Simulation summary

Crystal & Symmetry & Method & Remark & Result \\
\hline
tetragonal ScNbO₄ & #115 & DFT (PBE) & - & unit-cell volume (Z = 1) 65.12 Å³ \\
SrFe2Rh3 & P6/mmm & DFT (r2SCAN) & - & cell volume 103.5 Å³; number of formula units Z 1 \\
tetragonal MgCuNi₂C & #123 & PET-OMat-S (machine-learned potential) & - & unit cell volume 56.91 Å³; number of formula units Z 1 \\
monoclinic ordered Ba₀.₆Sr₀.₄TiO₃ & #12 & DFT-LDA & - & cell volume V (50 atoms) 594.5 Å³; volume per atom 11.89 Å³ \\
tetragonal Zr₂N & #136 & PET-MAD-S 1.6 (machine-learned potential) & - & cell volume V 96.91 Å³; number of atoms in the cell 6; volume per atom 16.15 Å³ \\
cubic Li₂Ca & #227 & MACE-MPA-0 (machine-learned potential) & - & cell volume V (Z = 8) 678.4 Å³; volume per atom 28.27 Å³ \\
trigonal MnNi₂Pt₉ & #164 & hybrid DFT (HSE06) & doubtful & unit cell volume 176.8 Å³; number of atoms in the cell 12 \\
rhombohedral Pd₃AuBi₆Sb₂ & #148 & DFT (PBEsol) & - & unit cell volume (hexagonal axes) 902.5 Å³; number of formula units Z 3 \\
monoclinic Cu₂Ti₆O₁₃ & #12 & r2SCAN+U & - & cell volume V 536.8 Å³; number of formula units Z 2; volume per atom 12.78 Å³ \\
MgCd3ZnS3Se2 & Cm & PET-OMAD-S (machine-learned potential) & - & unit-cell volume 487.5 Å³; number of atoms in the cell 20 \\
KCaI2Br & P1 & DFT (PBEsol) & - & conventional cell volume 407.9 Å³; number of formula units Z 2; volume per atom 40.79 Å³ \\
tetragonal ordered PbZr₀.₅Ti₀.₅O₃ & #107 & MACE-MPA-0 (machine-learned potential) & - & unit cell volume (20 atoms) 302.3 Å³; volume per atom 15.12 Å³ \\
Ga3In2As4Sb & Cm & hybrid DFT (HSE06) & - & cell volume 524.0 Å³; number of formula units Z 2 \\
trigonal GaAlBN₃ & #156 & DFT (PBEsol) & - & unit cell volume (6 atoms) 55.55 Å³ \\
rhombohedral Bi & - & DFT (PBE) & - & unit cell volume (hexagonal axes) 221.1 Å³; number of atoms in the cell 6; volume per atom 36.85 Å³ \\
Zn2STe & P3m1 & optB88-vdW & - & unit cell volume 200.0 Å³; number of formula units Z 2 \\
SbRh3 & Pm-3m & sX-LDA & - & unit cell volume 57.60 Å³; number of formula units Z 1 \\
orthorhombic ScZr₃Si₅Sb & #63 & DFT (r2SCAN) & - & conventional cell volume 729.6 Å³; number of atoms in the cell 40 \\
CsNaGa2Sb7As & Pmn21 & r2SCAN+rVV10 & - & cell volume V 764.9 Å³; number of formula units Z 2; volume per atom 31.87 Å³ \\
Mg2Al2S3Te2 & P-3m1 & r2SCAN+D3(BJ) & - & volume of the conventional unit cell 214.6 Å³; number of formula units Z 1 \\
orthorhombic ScB₄N₅ & #44 & GFN1-xTB (tight binding) & doubtful: it relaxed to a cell whose proportions differ from the given one's by over 8% & unit cell volume (Z = 2) 132.2 Å³ \\
trigonal In₆PAs₅ & #156 & r2SCAN+D3(BJ)-ATM & - & unit cell volume 332.3 Å³; number of atoms in the cell 12 \\
Mg2Cd2S3Se & Cmm2 & hybrid DFT (HSE06) & - & unit cell volume 398.1 Å³; number of formula units Z 2 \\
monoclinic Sr₃La₂Sb₄ & #4 & DFT (r2SCAN) & - & volume of the conventional unit cell 637.7 Å³; number of atoms in the cell 18 \\